DFT results

crystal & space group & theory & result \\
\hline
Ba3Zn3Ga2 & Cmcm & DFT-r2SCAN & Ga 4p orbital occupancy per atom 3.5; occupied Ga 4p band center relative to the Fermi level -1.76 eV \\
C1 Ca1 Cl2 N2 Yb1 & Cm, #8 & DFT-r2SCAN & Yb 5d orbital occupancy per atom 0.9; occupied Yb 5d band center relative to the valence band maximum -6.91 eV; Yb 4f orbital occupancy per atom 13.9; occupied Yb 4f band center relative to the valence band maximum -0.08 eV; C 2p orbital occupancy per atom 1.9; occupied C 2p band center relative to the valence band maximum -8.36 eV \\
manganese telluride Mn2Te3 & C2/m, #12 & r²SCAN+rVV10 & Mn 3d orbital occupancy per atom 5.4; occupied Mn 3d band center relative to the Fermi level -3.69 eV; Te 5s orbital occupancy per atom 1.9; occupied Te 5s band center relative to the Fermi level -11.38 eV; Te 5p orbital occupancy per atom 4.6; occupied Te 5p band center relative to the Fermi level -2.95 eV \\
PbBi2Fe2TiO9 & Cmm2 & r²SCAN+U & Pb 6s orbital occupancy per atom 1.8; occupied Pb 6s band center relative to the valence band maximum -5.59 eV; Pb 6p orbital occupancy per atom 1.0; occupied Pb 6p band center relative to the valence band maximum -3.17 eV; Bi 6s orbital occupancy per atom 1.8; occupied Bi 6s band center relative to the valence band maximum -8.67 eV \\